Computed values

Crystal, Symmetry, Case, Theory, Remark, Result
Sr7H12At2, No. 174, -, r²SCAN shifted to the HSE06 gap with spin–orbit coupling, -, index of refraction at 589 nm for light polarized perpendicular to the c-axis 2.14; refractive index for 589 nm light polarised parallel to the c-axis 2.10
Ni2PdZn8, No. 65, -, r²SCAN, -, Im ε_inter at ħω = 3 eV 13; Im ε_inter at ħω = 5 eV 6.5
TbCuAs2, No. 129, -, r²SCAN, -, real part ε1 of the complex permittivity for 633 nm light 2.3; imaginary permittivity ε″ at 633 nm 12
P-62m Pt2Ge(10-11) on P21/c HfO2(11-1), -, -, r²SCAN+rVV10, -, shortest nearest-neighbour distance across the interface 1.82 Å; interface dipole Δ 0.359 eV
YCuTe2, No. 156, -, HSE, -, ion-clamped dielectric constant 9.42; n 3.07; n_max − n_min 0.033; reflectivity below the band gap 0.259; αe 19.5 Å³ per formula unit
TlLa2ScO6, No. 14, -, r²SCAN, -, average electron effective mass 0.99 m_e
monoclinic HfO2, P21/c, Al on Hf's site next to Ba on Hf's site, PBE0, the host may rearrange around Al_Hf–Ba_Hf(0); the host may rearrange around Ba_Hf(0), "association energy ((Al_Hf-Ba_Hf)⁰ formed from Al_Hf⁰ + Ba_Hf⁰, positive if bound) 2.06 eV"
ordered CuScS0.5Te1.5, No. 5, -, r²SCAN, -, wavenumber of the lowest-lying optical phonon at the Brillouin zone centre (negative if imaginary) 59.54 1/cm
TaNb2CN2, No. 187, "W dopant on a Nb site (W_Nb) (next to 3 C and 3 N), 1 in 16", r²SCAN+SOC, doubtful: it includes the strain energy of another functional's geometry, energy of substitution 1.55 eV
"epitaxial BaO/Si (001) interface, with 6 added O atoms", -, -, r²SCAN+rVV10, an idealized interface; not checked against measurements, clamped-ion inverse interface capacitance 11.7 m²/F; clamped-ion equivalent oxide thickness change ΔEOT 4.0 Å
RbGe, No. 142, -, r²SCAN, -, ΔHf -0.27 eV per atom
ordered Cs0.5Li0.5NdSe2, No. 63, -, r²SCAN+rVV10 shifted to the HSE06 gap, -, refractive index for 589 nm light polarised parallel to the a-axis 2.62; index of refraction along b at a wavelength of 589 nm 2.53; refractive index for 589 nm light polarised parallel to the c-axis 2.57